Simulation summary

At the revTPSS level, Ni$_{3}$Co$_{2}$ (space group I4/mmm) shows a unit-cell volume of 103.9 Å³ and a number of atoms in the cell of 10.
At the DFT-PBEsol level, LiPtLa$_{2}$In$_{4}$ (space group Pm) shows a unit-cell volume of 187.0 Å³ and a number of formula units Z of 1.
According to DFT-PBEsol, Ti$_{2}$CuCo (space group Imm2) has a unit-cell volume of 106.5 Å³ and a number of formula units Z of 2.
At the DFT-r2SCAN level, CaHAsO4 (space group P1) shows a unit-cell volume (Z = 4) of 338.2 Å³.